Crystal; Space group; Functional; Remark; Result
monoclinic VAu₄; C2/m, no. 12; r²SCAN; -; cell volume (10 atoms) 170.1 Å³
cubic Sr₄Ag; Pm3̄m, no. 221; LDA; -; conventional cell volume (Z = 1) 222.4 Å³
W2FeB2; P4/mbm; LAK; doubtful; "cell volume 107.9 Å³; number of atoms in the cell 10"
orthorhombic TaSi; Cmcm, no. 63; HISS; -; "volume of the unit cell 119.4 Å³; number of formula units Z 4; volume per atom 14.92 Å³"
cubic BST 50/50; Fm3̄m, no. 225; LDA; -; "unit cell volume 473.2 Å³; number of atoms in the cell 40"
trigonal CaGa₄As₄; P3̄m1, no. 164; r2SCAN+rVV10; -; "unit cell volume 203.8 Å³; number of formula units Z 1"
rhombohedral Zr₃Si₃N₈; R3̄m, no. 166; GGA-PBEsol; -; "volume of the unit cell (hexagonal axes) 455.2 Å³; number of formula units Z 3"
rutile GeO2; P42/mnm; GGA-PBEsol; -; "volume of the conventional unit cell 56.63 Å³; number of formula units Z 2"